First-principles data

2H-WTe2, tellurium monovacancy, in the growth that favours it most; r2SCAN+rVV10 with HSE06 band edges; formation energy with Fermi level in mid gap: 2.76 eV
SrWO4 (P4/nbm), strontium self-interstitial, in the growth that favours it most; r2SCAN with HSE06 band edges (remark: further charges may be stable); formation energy with Fermi level in mid gap: 1.27 eV
Mg6SeS5 (C2/m), S on Se's site, in the growth that favours it most; r2SCAN with HSE06 band edges; formation energy with Fermi level in mid gap: -0.02 eV
HfS2 (R-3m), chlorine substituting for sulfur, site 6c at 0 0 0.21, in the growth that favours it most; r2SCAN+rVV10 with HSE06 band edges; formation energy with Fermi level in mid gap: -0.49 eV
post-perovskite MgGeO3, germanium monovacancy, in the growth that favours it most; r2SCAN with HSE06 band edges (remark: further charges may be stable); formation energy with Fermi level in mid gap: 4.30 eV
Sc6WO12 (R-3), nitrogen substituting for oxygen, site 18f at 0.02 0.18 0.88, in the growth that favours it most; r2SCAN with HSE06 band edges (remark: further charges may be stable); formation energy with Fermi level in mid gap: 1.96 eV
La2Si2O7 (P1), lanthanum self-interstitial, in the growth that favours it most; r2SCAN with HSE06 band edges; formation energy with Fermi level in mid gap: 2.91 eV
CuZn2AlSe4 (I-42m), copper-on-zinc antisite defect, in the growth that favours it most; r2SCAN with HSE06 band edges; formation energy with Fermi level in mid gap: -0.09 eV
Sr2RhSbO6 (P2_1/c), fluorine substituting for oxygen, site 4e at 0.19 0.21 0.46, in the growth that favours it most; r2SCAN with HSE06 band edges (remark: further charges may be stable); formation energy with Fermi level in mid gap: 1.17 eV
InAlO3 (P6_3/mmc), aluminum self-interstitial, in the growth that favours it most; r2SCAN with HSE06 band edges (remark: further charges may be stable); formation energy with Fermi level in mid gap: 3.21 eV
Y4GeO8 (Pnma), fluorine substituting for oxygen, site 4c at 0.12 0.25 0.78, in the growth that favours it most; r2SCAN with HSE06 band edges (remark: further charges may be stable); formation energy with Fermi level in mid gap: 0.24 eV
Ca2GeSiN4 (I-4), silicon-on-germanium antisite defect, in equilibrium with the phases into which the crystal would decompose; r2SCAN with HSE06 band edges (remark: further charges may be stable); formation energy with Fermi level in mid gap: -0.04 eV
CaC2O4 (Pmna), chlorine substituting for oxygen, site 4h at 0 0.47 0.18, in the growth that favours it most; r2SCAN with HSE06 band edges; formation energy with Fermi level in mid gap: 1.99 eV
Ca2SiS4 (Pnma), aluminum substituting for silicon, in the growth that favours it most; r2SCAN with HSE06 band edges; formation energy with Fermi level in mid gap: -0.02 eV
BaS2O7 (P-1), barium monovacancy, site 1h at 0.5 0.5 0.5, in the growth that favours it most; r2SCAN with HSE06 band edges (remark: further charges may be stable; From another starting structure this defect rearranged the whole cell, so a lower form exists, its energies are upper limits, and its levels may be wrong); formation energy with Fermi level in mid gap: -0.17 eV
CaAgSb (Pnma), La on Ca's site, in the growth that favours it most; r2SCAN with HSE06 band edges (remark: further charges may be stable); formation energy with Fermi level in mid gap: 0.77 eV